Simulation summary

half-Heusler HoNiBi, element: Ni
functional: r2SCAN, harmonic, at constant volume
harmonic heat capacity at 298 K by r2SCAN: 72.6 J/(mol K)